- AuSe4Sn5 [I4/m], (001) surface plane, slab: large: the study of adsorption in HSE06 (starting from r²SCAN+rVV10's structures) adsorption energy E_ads of CO calculated with the HSE06 hybrid functional -0.01 eV
- Cu2Ga2GeSiS8 [C2], (100) surface, slab: large: the study of adsorption in HSE06 (starting from r²SCAN's structures) adsorption energy E_ads of CO calculated with the HSE06 hybrid functional -0.45 eV
- BeP6Zn2 [Pna21], (100) surface plane: the study of adsorption in HSE06 (starting from r²SCAN's structures) adsorption energy E_ads of CO calculated with the HSE06 hybrid functional -0.79 eV